Simulation summary

GdScO3 [Pnma], +3% uniaxial strain along [100], other dimensions held; TASK; largest spin moment on one atom: 6.754 μB
orthorhombic SrZrF₆ [Cmme]; r2SCAN; strongest Raman line: 572 cm-1; strongest Raman line percent of area: 44; strongest Raman line efficiency: 29 ×10⁻⁹ per cm per sr; total Raman efficiency: 66 ×10⁻⁹ per cm per sr; mean electronic permittivity: 2.39
triclinic ZnInGaTeSe₃ [P1]; r2SCAN+SOC; undoped Seebeck coefficient (900 K): -553 μV/K
CaI₂/WSi₂N₄ vdW heterojunction; r2SCAN+rVV10 with HSE06 band edges (remark: this method failed a lab check: barrier for holes); hole barrier from the lower sheet into the upper: 1.41 eV